Compound, Space group, Theory, Total magnetic moment per atom [Bohr magnetons per atom]
MgFe2F6, C2/m, DFT-PBE, 0.00
ZrSiSe, P4/nmm, r²SCAN+rVV10, 0.00